Computed values

[r²SCAN+rVV10] monoclinic Tl2HoErSe4 (P2/m, #10): density of states effective mass for electrons = 2.4 m_0, conduction-band effective DOS at room temperature = 9.3e+19 per cm³, energy offset of the second conduction band from the first = 0.00 eV, hole mass = 0.28 m_0, density of states effective mass of holes = 0.31 m_0, hole effective density of states (Nv) at room temperature = 4.3e+18 per cm³
[r²SCAN] trigonal HoTmO2(CN2) (P3m1, #156): density of states effective mass for electrons = 0.72 m_0, conduction-band effective DOS at room temperature = 1.5e+19 per cm³, energy offset of the second conduction band from the first = 1.21 eV, hole mass = 2.9 m_0, density of states effective mass of holes = 8.0 m_0, hole effective density of states (Nv) at room temperature = 5.7e+20 per cm³
[r²SCAN+rVV10] orthorhombic TlHg3Sb2Br3 (Pbcm, #57): density of states effective mass for electrons = 0.47 m_0, conduction-band effective DOS at room temperature = 8.1e+18 per cm³, energy offset of the second conduction band from the first = 0.73 eV, hole mass = 0.34 m_0, density of states effective mass of holes = 0.40 m_0, hole effective density of states (Nv) at room temperature = 6.4e+18 per cm³
[r²SCAN+rVV10] monoclinic NaZnGaBr4 (P2_1/m, #11): density of states effective mass for electrons = 1.0 m_0, conduction-band effective DOS at room temperature = 2.7e+19 per cm³, energy offset of the second conduction band from the first = 0.15 eV, hole mass = 1.1 m_0, density of states effective mass of holes = 1.8 m_0, hole effective density of states (Nv) at room temperature = 5.9e+19 per cm³
[r²SCAN+rVV10] tetragonal LiGaSnSe4 (I-4, #82): density of states effective mass for electrons = 0.30 m_0, conduction-band effective DOS at room temperature = 4.1e+18 per cm³, energy offset of the second conduction band from the first = 1.11 eV, hole mass = 1.3 m_0, density of states effective mass of holes = 5.7 m_0, hole effective density of states (Nv) at room temperature = 3.4e+20 per cm³
[r²SCAN] monoclinic LiCeCuS3 (P2_1/m, #11): density of states effective mass for electrons = 36 m_0, conduction-band effective DOS at room temperature = 5.4e+21 per cm³, energy offset of the second conduction band from the first = 0.00 eV, hole mass = 1.9 m_0, density of states effective mass of holes = 2.3 m_0, hole effective density of states (Nv) at room temperature = 8.5e+19 per cm³
[r²SCAN+U] GdCrSeO6 (P-31c): density of states effective mass for electrons = 2.2 m_0, conduction-band effective DOS at room temperature = 8e+19 per cm³, ΔE to next CB (same spin) = 0.05 eV, hole mass = 8.1 m_0, density of states effective mass of holes = 10 m_0, hole effective density of states (Nv) at room temperature = 8.1e+20 per cm³
[r²SCAN+U] monoclinic Li2CoGeO4 (Pc, #7): density of states effective mass for electrons = 0.47 m_0, conduction-band effective DOS at room temperature = 8.2e+18 per cm³, ΔE to next CB (same spin) = 0.81 eV, hole mass = 39 m_0, density of states effective mass of holes = 16 m_0, hole effective density of states (Nv) at room temperature = 1.7e+21 per cm³
[r²SCAN] Li6Rh2O7 (P-1): density of states effective mass for electrons = 7.7 m_0, conduction-band effective DOS at room temperature = 5.4e+20 per cm³, ΔE to next CB (same spin) = 0.06 eV, energy distance to the bottom of the conduction band of opposite spin = 1.44 eV, hole mass = 2.8 m_0, density of states effective mass of holes = 2.1 m_0
[r²SCAN+rVV10] triclinic CH5PO3N2 (P-1, #2): density of states effective mass for electrons = 2.9 m_0, conduction-band effective DOS at room temperature = 1.2e+20 per cm³, energy offset of the second conduction band from the first = 0.21 eV, hole mass = 3.4 m_0, density of states effective mass of holes = 6.2 m_0, hole effective density of states (Nv) at room temperature = 3.9e+20 per cm³
[r²SCAN+rVV10] BS2F3 (C2/c): density of states effective mass for electrons = 4.8 m_0, conduction-band effective DOS at room temperature = 2.6e+20 per cm³, energy offset of the second conduction band from the first = 0.00 eV, hole mass = 1.4 m_0, density of states effective mass of holes = 3.8 m_0, hole effective density of states (Nv) at room temperature = 1.9e+20 per cm³
[r²SCAN] Mg(NO3)2 (Pa-3): density of states effective mass for electrons = 41 m_0, conduction-band effective DOS at room temperature = 6.6e+21 per cm³, energy offset of the second conduction band from the first = 0.00 eV, hole mass = 45 m_0, energy separation between the two highest valence bands = 0.00 eV